According to r2SCAN, LiGdAu2 in P63/mmc has an E_hull of 0.0 meV/atom, a crystal binding energy relative to isolated atoms of 3.86 eV per atom, a density of states at the Fermi level of 0.52 per eV per atom, a band value of the electronic specific heat coefficient of 4.88 mJ/(mol K²), a density of 11.35 g/cm^3 and a formation energy per atom including spin-orbit coupling of -0.762 eV per atom.
According to r2SCAN, rhombohedral Pd6Ag2BP in R-3 has an E_hull of 59 meV/atom, a crystal binding energy relative to isolated atoms of 4.25 eV per atom, a density of states at the Fermi level of 0.24 per eV per atom, a band value of the electronic specific heat coefficient of 5.7 mJ/(mol K²) and a density of 9.81 g/cm^3.
According to PBEsol+DMFT, orthorhombic NbGa in Cmcm (-1% biaxial strain in the (010) plane) has an electronic heat capacity coefficient of 1.284 mJ/(mol K²).
At the r2SCAN level, orthorhombic Mg14SiBi in Amm2 shows an E_hull of 123 meV/atom, a crystal binding energy relative to isolated atoms of 1.90 eV per atom, a density of states at the Fermi level of 0.35 per eV per atom, a band value of the electronic specific heat coefficient of 13.0 mJ/(mol K²), a density of 2.67 g/cm^3 and a formation energy per atom including spin-orbit coupling of 0.039 eV per atom.
According to r²SCAN, harmonic, at constant volume, Nd2Pt8Si in Amm2 has a lattice specific heat at 298 K in the harmonic approximation (r2SCAN) of 262 J/(mol K).
According to a learned potential, harmonic, on a structure that the potential relaxed and DFT didn't, orthorhombic HoYRu2B4 in Pmn21 has an ω_upper/ω_lower of the lowest phonon gap (MLIP, 1 if none) of 1.77, a vibrational zero-point energy calculated with a machine learning force field of 64.6 meV/atom and a S_vib (298 K, MLIP) of 163.2 J/(mol K).
According to r2SCAN, AuSn2 with 1 of 8 Au atoms replaced by Fe and 2 of 16 Sn atoms by Bi has a (V_compound − V_elements)/V_elements of -0.09 %, a Δ_fH of -0.1028 eV/atom and an energy above the convex hull of competing phases of 0.0472 eV/atom.
At the r2SCAN level, hexagonal TbCuAl in P-62m shows an E_hull of 0.0 meV/atom, a density of states at the Fermi level of 0.62 per eV per atom, a band value of the electronic specific heat coefficient of 4.35 mJ/(mol K²) and a density of 7.26 g/cm^3.
At the r²SCAN+U+rVV10 level, orthorhombic Cu2BCl6 in Ibam shows an E_hull of 80 meV/atom, a density of states at the Fermi level of 0.12 per eV per atom, a band value of the electronic specific heat coefficient of 2.43 mJ/(mol K²) and a density of 2.78 g/cm^3.
At the r2SCAN level, orthorhombic La2Cu in Cmcm shows an E_hull of 71 meV/atom, a crystal binding energy relative to isolated atoms of 3.96 eV per atom, a density of states at the Fermi level of 1.19 per eV per atom, a band value of the electronic specific heat coefficient of 8.43 mJ/(mol K²) and a density of 6.63 g/cm^3.
According to r2SCAN, TiCuAuZn in F-43m has an E_hull of 28 meV/atom, a crystal binding energy relative to isolated atoms of 3.65 eV per atom, a density of states at the Fermi level of 0.43 per eV per atom, a band value of the electronic specific heat coefficient of 4.08 mJ/(mol K²), a density of 10.54 g/cm^3 and a formation energy per atom including spin-orbit coupling of -0.302 eV per atom.
According to PBEsol+DMFT, orthorhombic Ta2Mn3Al in Cmmm has an electronic heat capacity coefficient of 42.246 mJ/(mol K²).